compound  symmetry  method  ε′(633 nm)  imaginary part of the dielectric function at 633 nm
TiV2Cu  P4mm  r²SCAN  2.6  26
Y3NiPt2In3  P-62m  r²SCAN  6.1  19
BaPdBiSb  Cmcm  r2SCAN+rVV10  -1.3  11
ScTc2Be9  P63/mmc  r²SCAN  2.5  26
Y4Ru3Rh  P4/mmm  r²SCAN  -1.9  11
La2Ir  P42/mnm  r²SCAN  -7.7  13
Y2GaS  Cmcm  r²SCAN  -1.0  9.7
Zr3Co  Pnma  r²SCAN  -1.3  24
AuSn5Se4  I4/mmm  r2SCAN+rVV10  -0.07  32
BaPd3Sn2  P6mm  r²SCAN  -2.9  15
Cs2RbPa2O7  I4/mmm  r²SCAN  2.6  0.90
Nb3NiAl3Ge2  P-62m  r²SCAN  0.03  17